Calculations on rhombohedral Cu3Na3O2Te [R-3m] with DFT-r2SCAN yield a net moment of 0.00 μB/formula unit. With MS-PBEl, we obtain for orthorhombic Cr2N5Ti3 [Immm] (remark: another spin order may be lower) a net moment of 4.03 μB/formula unit. Calculations on tetragonal CuIr5Ta2 [P4/mmm] with DFT-PBE yield a net moment of 0.00 μB/formula unit. With r2SCAN+U, we obtain for Ca2CrTaO6 [C2/m] a net moment of 0.00 μB/formula unit.